Calculated properties

r²SCAN with HSE06's shift run on a-HfO₂-Nb₂O₅ (molar ratio 72.6:27.4) (remark: a learned potential made the glass) finished: theoretical Eg (Tauc) = 4.295 eV, real part of the refractive index at 633 nm = 2.150